formula; symmetry; theory; result
Y3AuAl3Ge2; P-62m; r²SCAN; "volume of the unit cell 182.4 Å³; number of formula units Z 1; volume per atom 20.27 Å³"
Cs6Pd3C4; R-3; r²SCAN; "volume of the unit cell (hexagonal axes) 1146 Å³; number of atoms in the cell 39"